First-principles data

La3Rh9Sn3Si2 (P-62m) was studied in r2SCAN, where its states at the Fermi level equals 0.20 per eV per atom.
Within r2SCAN, Ca2Ni5Ga4 (Fmmm) is found to have a states at the Fermi level of 0.43 per eV per atom.
Within r2SCAN, ScZrNi2Sn2 (R3m) is found to have a states at the Fermi level of 0.59 per eV per atom.
Within r2SCAN, ScRu2Bi (Fm-3m) is found to have a states at the Fermi level of 0.048 per eV per atom.
Ni20AlB14 (Fm-3m) was studied in r2SCAN, where its states at the Fermi level equals 0.62 per eV per atom.
Within r2SCAN, Ba6Ir2In (Immm) is found to have a states at the Fermi level of 0.51 per eV per atom.
Y12Cu5Sn (Immm) was studied in r2SCAN, where its states at the Fermi level equals 0.72 per eV per atom.
Ca3RuN3 (P63/m) was studied in r2SCAN, where its states at the Fermi level equals 0.20 per eV per atom.
Within r2SCAN, YSc14Zr (P4/mmm) is found to have a states at the Fermi level of 1.02 per eV per atom.
Within r2SCAN, Y4Pd3Sn (Pmm2) is found to have a states at the Fermi level of 0.75 per eV per atom.
SrPt2SnSb (P21/m) was studied in r2SCAN, where its states at the Fermi level equals 0.40 per eV per atom.
Within r2SCAN, LaZrAl4 (F-43m) is found to have a states at the Fermi level of 0.32 per eV per atom.
Within r2SCAN, YHf3Zr2N6 (C2/m) is found to have a states at the Fermi level of 0.26 per eV per atom.
Within r²SCAN+rVV10, La4Sb3N2 (C2/m) is found to have a states at the Fermi level of 0.53 per eV per atom.
Within r2SCAN, CaNi2Al3 (P6/mmm) is found to have a states at the Fermi level of 0.63 per eV per atom.
Within r2SCAN, Y6Cu2Zn (Immm) is found to have a states at the Fermi level of 0.82 per eV per atom.
Within r2SCAN, MgGa12Al6 (R-3m) is found to have a states at the Fermi level of 0.34 per eV per atom.
Within r2SCAN, MgIr2Ge (P4/mmm) is found to have a states at the Fermi level of 0.31 per eV per atom.
SrLaSn6 (P4/mmm) was studied in r2SCAN, where its states at the Fermi level equals 0.49 per eV per atom.
Rh4PtZn2Sn (P4/mmm) was studied in r2SCAN, where its states at the Fermi level equals 0.47 per eV per atom.
Pt8Zn2Si (C2/m) was studied in r2SCAN, where its states at the Fermi level equals 0.53 per eV per atom.
SrLa3Ru (Cmmm) was studied in r2SCAN, where its states at the Fermi level equals 1.02 per eV per atom.
Tm2ReB6 (Pbam) was studied in r2SCAN, where its states at the Fermi level equals 0.19 per eV per atom.
Within r2SCAN, La3In4Ge (I4/mcm) is found to have a states at the Fermi level of 0.72 per eV per atom.
CaLa2Pt4Ga3 (P-4m2) was studied in r2SCAN, where its states at the Fermi level equals 0.66 per eV per atom.
Within r²SCAN+rVV10, SrBiAs (Cmcm) is found to have a states at the Fermi level of 0.41 per eV per atom.
LaYMg4 (F-43m) was studied in r2SCAN, where its states at the Fermi level equals 0.99 per eV per atom.
Within r2SCAN, Rh5CuZn2B2 (P4/mbm) is found to have a states at the Fermi level of 0.38 per eV per atom.
Mg3Pd2Ag3 (P-62m) was studied in r2SCAN, where its states at the Fermi level equals 0.32 per eV per atom.
Within r2SCAN, YSc2S3 (Immm) is found to have a states at the Fermi level of 0.49 per eV per atom.
Within r2SCAN, PdPt12Sn3 (P4/mmm) is found to have a states at the Fermi level of 0.92 per eV per atom.
Within r2SCAN, Nb2Ni9Cu (P4/mmm) is found to have a states at the Fermi level of 0.43 per eV per atom.